Computed values

[HSE06] C4H12Cl2CoN20 (space group No. 104): theoretical smallest direct band-gap energy E_g,dir = 4.64 eV
[PBEsol+DMFT at 600 K, paramagnetic] CrGa4 (space group Pnnm), double counting: following, bands: pbesol, kelvin: 600: DMFT bandgap E_g in the PM phase = 0.0 eV, largest long-lived local moment along one axis in paramagnetic DMFT = 3.83 Bohr magnetons, highest DMFT-calculated instantaneous local moment along the quantization axis = 4.013 Bohr magnetons
[r2SCAN] LaIrGe (space group No. 109): plasma energy ħω_p along a = 2.3 eV, c-axis plasma frequency = 2.4 eV
[r2SCAN] Mg2NiAuN (space group No. 123) (remark: metallic, and in good metals electrons carry most of the heat): bulk modulus divided by modulus of rigidity = 1.92, longitudinal acoustic velocity = 5.08 km s⁻¹, shear wave velocity = 2.81 km s⁻¹, mean acoustic wave velocity = 3.13 km s⁻¹, Debye temperature θ_D = 390 K, κ_ph,min = 1.0 W/(m K)
[r2SCAN] TiSiNbGe3 (space group No. 5), neutral vacancy on the Ge sublattice (VGe) (next to 3 Ge, 3 Nb, 2 Si and 2 Ti), 36-atom supercell, elemental reference states: energy of formation = 1.53 eV
[r2SCAN+U] CuVO3 (space group No. 12): V/N = 11.9 Å³/atom
[r2SCAN] soddyite (U2SiO8·2H2O): hole effective mass along the b axis = 2.2 m_e, hole effective mass along the c axis = 2.4 m_e, a-axis hole mass m_h,a = 3.1 m_e
[r2SCAN+U+rVV10] K3Fe2Br8 (space group No. 2): 3p orbital population per K atom (occupied states) = 6.0, centre of gravity of the occupied K 3p states with respect to the Fermi energy = -13.27 eV, 3d orbital population per Fe atom (occupied states) = 6.1, centre of gravity of the occupied Fe 3d states with respect to the Fermi energy = -5.39 eV, 4p orbital population per Br atom (occupied states) = 5.6, centre of gravity of the occupied Br 4p states with respect to the Fermi energy = -2.41 eV
[r2SCAN+rVV10] LaSc5Sb6 (space group No. 12): lanthanum electric field gradient (V_zz) = 0.51 ×10²¹ V/m², La-site field-gradient asymmetry parameter = 0.76, La NQCC (absolute value) = 2.55 MHz, position of the highest-frequency peak in the lanthanum NQR spectrum = 0.513 MHz
[r2SCAN+D3(BJ)] (11-20)-oriented In3GaAsSb3 surface (space group No. 160), film thickness 6.7 Å (remark: doubtful: it includes the strain energy of another functional's geometry): surface energy γ = 0.60 J/m^2
[r2SCAN] Ca5Rh2Bi (space group No. 140): Fermi-level density of states = 0.45 per eV per atom
[r2SCAN] Sc5Au4Al (space group No. 123): C_abs/V of a small sphere in water (400–700 nm) = 23 μm²/μm³, C_abs/V of a small sphere in water (700–1350 nm) = 8.4 μm²/μm³
[r2SCAN+U+rVV10] NiZrF7 (space group No. 14) (remark: the magnetic order is undecided): magnetic moment per atom = 0.11 μB/atom
[r2SCAN] Zr2MnCu (space group No. 123): magnetic moment per atom = 0.49 μB/atom
[r2SCAN with spin–orbit coupling] InVO4 (indium orthovanadate) (space group No. 141), electrons: thermoelectric power (TEP) at 900 K with doping of 1e+18 per cubic centimetre = -793 μV/K, thermoelectric power (TEP) at 900 K with doping of 1e+19 per cubic centimetre = -594 μV/K, thermoelectric power (TEP) at 900 K with doping of 1e+20 per cubic centimetre = -396 μV/K, thermoelectric power (TEP) at 900 K with doping of 1e+21 per cubic centimetre = -201 μV/K
[r2SCAN+U] Ni2Mn3O8 (space group No. 12): energy above the convex hull = 29 meV per atom, calculated density = 5.26 g cm⁻³